{"formula": "IrSiSe", "sg": "P21/c", "case": "at 300 K", "xc": "DFT (r2SCAN)", "median free path of the heat carriers [nm]": 160, "median group velocity of heat-carrying phonons [km/s]": 2.8, "κ-weighted median phonon relaxation time [ps]": 55}
{"formula": "C40 TaSi2", "case": "at 300 K", "xc": "DFT (r2SCAN)", "median free path of the heat carriers [nm]": 160, "median group velocity of heat-carrying phonons [km/s]": 3.8, "κ-weighted median phonon relaxation time [ps]": 35}
{"formula": "orthorhombic perovskite PrInO3", "case": "at 600 K", "xc": "DFT (r2SCAN)", "median free path of the heat carriers [nm]": 16, "median group velocity of heat-carrying phonons [km/s]": 2.7, "κ-weighted median phonon relaxation time [ps]": 5.5}
{"formula": "AgMgF6", "sg": "P-1, triclinic", "case": "at 300 K", "xc": "DFT (r2SCAN)", "median free path of the heat carriers [nm]": 20, "median group velocity of heat-carrying phonons [km/s]": 2.9, "κ-weighted median phonon relaxation time [ps]": 6.3}
{"formula": "In2SnSiP4", "sg": "Fmm2, orthorhombic", "case": "at 300 K", "xc": "DFT (r2SCAN)", "median free path of the heat carriers [nm]": 130, "median group velocity of heat-carrying phonons [km/s]": 2.4, "κ-weighted median phonon relaxation time [ps]": 56}
{"formula": "alpha-Zn3(BO3)(PO4)", "case": "at 300 K", "xc": "DFT (r2SCAN)", "median free path of the heat carriers [nm]": 11, "median group velocity of heat-carrying phonons [km/s]": 2.5, "κ-weighted median phonon relaxation time [ps]": 4.1}
{"formula": "SrZnAsO", "sg": "P-3m1", "case": "at 300 K", "xc": "DFT (r2SCAN)", "median free path of the heat carriers [nm]": 64, "median group velocity of heat-carrying phonons [km/s]": 2.5, "κ-weighted median phonon relaxation time [ps]": 23}
{"formula": "orthorhombic SrUO4", "case": "at 300 K", "xc": "DFT (r2SCAN)", "median free path of the heat carriers [nm]": 4.7, "median group velocity of heat-carrying phonons [km/s]": 2.3, "κ-weighted median phonon relaxation time [ps]": 2.5}
{"formula": "NiAlCr4S8", "sg": "F-43m, cubic", "case": "at 600 K", "xc": "DFT (r2SCAN)", "median free path of the heat carriers [nm]": 53, "median group velocity of heat-carrying phonons [km/s]": 3.3, "κ-weighted median phonon relaxation time [ps]": 12}
{"formula": "davidlloydite (Zn3(AsO4)2·4H2O)", "case": "at 300 K", "xc": "DFT (r2SCAN)", "median free path of the heat carriers [nm]": 29, "median group velocity of heat-carrying phonons [km/s]": 2.3, "κ-weighted median phonon relaxation time [ps]": 10}
{"formula": "Ba2TeSe", "sg": "R-3m, rhombohedral", "case": "at 600 K", "xc": "r²SCAN+rVV10", "median free path of the heat carriers [nm]": 13, "median group velocity of heat-carrying phonons [km/s]": 1.7, "κ-weighted median phonon relaxation time [ps]": 7.1}
{"formula": "monazite-type CaSO4", "case": "at 300 K", "xc": "DFT (r2SCAN)", "median free path of the heat carriers [nm]": 5.8, "median group velocity of heat-carrying phonons [km/s]": 2.9, "κ-weighted median phonon relaxation time [ps]": 1.9}
{"formula": "NaLa2RuO6", "sg": "P21/c", "case": "at 300 K", "xc": "DFT (r2SCAN)", "median free path of the heat carriers [nm]": 41, "median group velocity of heat-carrying phonons [km/s]": 2.8, "κ-weighted median phonon relaxation time [ps]": 11}
{"formula": "ScSbO4", "sg": "Cmmm", "case": "at 600 K", "xc": "DFT (r2SCAN)", "median free path of the heat carriers [nm]": 25, "median group velocity of heat-carrying phonons [km/s]": 4.2, "κ-weighted median phonon relaxation time [ps]": 5.9}
{"formula": "AgCrO2F2", "sg": "P2_1/m, monoclinic", "case": "at 300 K", "xc": "r²SCAN+U", "median free path of the heat carriers [nm]": 3.0, "median group velocity of heat-carrying phonons [km/s]": 2.2, "κ-weighted median phonon relaxation time [ps]": 1.7}
{"formula": "SnGeS2", "sg": "Pmc2_1, orthorhombic", "case": "at 600 K", "xc": "r²SCAN+rVV10", "median free path of the heat carriers [nm]": 6.7, "median group velocity of heat-carrying phonons [km/s]": 1.7, "κ-weighted median phonon relaxation time [ps]": 3.8}
{"formula": "Sr4RhTaO8", "sg": "Cmmm, orthorhombic", "case": "at 300 K", "xc": "DFT (r2SCAN)", "median free path of the heat carriers [nm]": 8.0, "median group velocity of heat-carrying phonons [km/s]": 3.0, "κ-weighted median phonon relaxation time [ps]": 2.5}
{"formula": "CaY2S4", "sg": "Fd-3m", "case": "at 300 K", "xc": "r²SCAN+rVV10", "median free path of the heat carriers [nm]": 62, "median group velocity of heat-carrying phonons [km/s]": 2.5, "κ-weighted median phonon relaxation time [ps]": 20}
{"formula": "6H-perovskite Ba3ZrIr2O9", "case": "at 300 K", "xc": "DFT (r2SCAN)", "median free path of the heat carriers [nm]": 35, "median group velocity of heat-carrying phonons [km/s]": 2.6, "κ-weighted median phonon relaxation time [ps]": 14}
{"formula": "MgHg2S3", "sg": "Cmc21", "case": "at 300 K", "xc": "r²SCAN+rVV10", "median free path of the heat carriers [nm]": 21, "median group velocity of heat-carrying phonons [km/s]": 1.3, "κ-weighted median phonon relaxation time [ps]": 13}
{"formula": "HfFeRhAl", "sg": "F-43m, cubic", "case": "at 600 K", "xc": "DFT (r2SCAN)", "median free path of the heat carriers [nm]": 54, "median group velocity of heat-carrying phonons [km/s]": 3.0, "κ-weighted median phonon relaxation time [ps]": 15}
{"formula": "NdTm3S6", "sg": "P2_1/m, monoclinic", "case": "at 300 K", "xc": "DFT (r2SCAN)", "median free path of the heat carriers [nm]": 39, "median group velocity of heat-carrying phonons [km/s]": 2.2, "κ-weighted median phonon relaxation time [ps]": 18}
{"formula": "Ba2YAlS5", "sg": "Cmc2_1, orthorhombic", "case": "at 300 K", "xc": "r²SCAN+rVV10", "median free path of the heat carriers [nm]": 28, "median group velocity of heat-carrying phonons [km/s]": 2.1, "κ-weighted median phonon relaxation time [ps]": 13}
{"formula": "CuCdAlS3", "sg": "Cm, monoclinic", "case": "at 600 K", "xc": "DFT (r2SCAN)", "median free path of the heat carriers [nm]": 70, "median group velocity of heat-carrying phonons [km/s]": 2.6, "κ-weighted median phonon relaxation time [ps]": 21}